crystal & space group & theory & result \\
\hline
HfAg & P4/nmm & SCAN & volume of the unit cell (4 atoms) 75.40 Å³; volume per atom 18.85 Å³ \\
Ba$_2$YInSe$_5$ & Cmc2$_1$ & GGA-PBE & volume of the unit cell (36 atoms) 1109 Å³ \\
Mo$_3$AlC$_2$ MAX phase & - & PET-OMat-S (machine-learned potential) & volume of the unit cell (Z = 2) 149.0 Å³ \\
CaTaNbO$_6$ & Pna2$_1$ & r²SCAN & volume of the unit cell 446.8 Å³; number of atoms in the cell 36 \\
ScMnNi$_4$In$_2$ & R$\bar{3}$m & MACE-MPA-0 (machine-learned potential) & volume of the unit cell (hexagonal axes) 354.7 Å³; number of atoms in the cell 24 \\
Si$_2$GeSn & P3m1 & GGA-PBEsol & volume of the unit cell 95.61 Å³; number of atoms in the cell 4 \\
InSH & Pm & r2SCAN+D3(BJ) & volume of the unit cell (6 atoms) 132.9 Å³ \\
Th$_3$Sb$_4$ & I$\bar{4}$3d & HSE06 & volume of the unit cell 832.7 Å³; number of atoms in the cell 28 \\
Fe & Fm-3m & GGA-PBEsol & volume of the unit cell 40.23 Å³; number of atoms in the cell 4 \\
WGe$_2$ & I4/mmm & optB88-vdW & volume of the unit cell (6 atoms) 95.56 Å³ \\
Mn$_7$Ni$_8$Be & Pm$\bar{3}$m & r²SCAN & volume of the unit cell 192.2 Å³; number of atoms in the cell 16 \\
Be$_3$Zn$_3$SeTe$_5$ & P3m1 & GGA-PBEsol & volume of the unit cell 288.1 Å³; number of atoms in the cell 12; volume per atom 24.01 Å³ \\
chalcopyrite CuInTe$_2$ & - & r2SCAN+rVV10 & volume of the unit cell 477.0 Å³; number of atoms in the cell 16 \\
Al$_4$P$_3$As & P$\bar{4}$m2 & GGA-PBE & volume of the unit cell 172.0 Å³; number of atoms in the cell 8; volume per atom 21.50 Å³ \\
half-Heusler ScNiSb & - & HSE06 & volume of the unit cell 223.3 Å³; number of formula units Z 4 \\
SrBr$_2$ & P4/n & r2SCAN+rVV10 & volume of the unit cell (Z = 10) 948.3 Å³ \\